Computed values

[DFT-LDA] trigonal BaCa2As2 (space group No. 164): volume of the conventional unit cell = 153.9 Å³, number of formula units Z = 1
[r²SCAN] hexagonal Zr3PtCu2Al3 (space group No. 189): unit cell volume = 152.4 Å³, number of formula units Z = 1, volume per atom = 16.93 Å³
[r²SCAN] MnP-type zirconium monotelluride: cell volume (8 atoms) = 198.3 Å³
[GGA-PBEsol] orthorhombic HfMoS5 (space group No. 31): unit cell volume (Z = 2) = 352.9 Å³, volume per atom = 25.21 Å³
[r²SCAN] tetragonal BaNb4O6 (space group No. 123): unit cell volume (Z = 1) = 144.4 Å³
[AM05] hexagonal TaNbN2 (space group No. 187): volume of the unit cell = 42.49 Å³, number of formula units Z = 1
[r2SCAN+SOC] NaGaIn2Br6 (space group R-3): volume of the unit cell (hexagonal axes, 30 atoms) = 930.5 Å³, volume per atom = 31.02 Å³
[MACE-MPA-0 (machine-learned potential)] cubic Ba2ZnSeO6 (space group No. 225): cell volume = 533.8 Å³, number of atoms in the cell = 40, volume per atom = 13.34 Å³
[rVV10] C30H15IN9 (space group P1): cell volume (55 atoms) = 651.3 Å³
[GGA-PBE] hexagonal ordered CoCuIn0.5Ga0.5 (space group No. 187): cell volume (6 atoms) = 81.09 Å³
[GGA-PBE] tetragonal BaOs2Ge2 (space group No. 139): conventional cell volume (10 atoms) = 211.3 Å³, volume per atom = 21.13 Å³
[r²SCAN] orthorhombic Ba3GeN (space group No. 62): conventional cell volume = 640.8 Å³, number of atoms in the cell = 20
[r2SCAN+rVV10] trigonal ErHBrCl (space group No. 164): cell volume V = 160.6 Å³, number of atoms in the cell = 8
[GGA-PBEsol] tetragonal ordered Ba0.5Ca0.5HfO3 (space group No. 123): conventional cell volume = 138.6 Å³, number of atoms in the cell = 10
[r2SCAN+U] triclinic Bi2MnPd3O8 (space group No. 2): cell volume = 176.5 Å³, number of formula units Z = 1
[PET-OMat-S (machine-learned potential)] orthorhombic NbSnO4 (space group No. 65): unit cell volume = 151.2 Å³, number of formula units Z = 2